DFT results

Within HSE06, three-layer Aurivillius La2Bi2Ti3O12 is found to have a net moment per formula unit of 0.00 μB.

Na4W5S20 (P1) was studied in r²SCAN+rVV10, where its total magnetic moment equals 0.00 μB per formula unit.

Within r²SCAN+rVV10, Rb2CuRhBr6 (Fm-3m) is found to have a magnetic moment per formula unit of 0.00 μB.

Zr3CoAl3Sn2 (P-62m) was studied in r2SCAN, where its net magnetic moment equals 1.49 μB/formula unit.